At the r²SCAN+U level, triclinic Cl8 Li2 Na1 Pu1 [P-1] shows a number of electrons in occupied 6d states per Pu atom of 2.4, a number of electrons in occupied 5f states per Pu atom of 4.8, a band center ε_5f − E_VBM of occupied Pu states of -2.43 eV, a number of electrons in occupied 3p states per Cl atom of 5.4 and a band center ε_3p − E_VBM of occupied Cl states of -1.67 eV.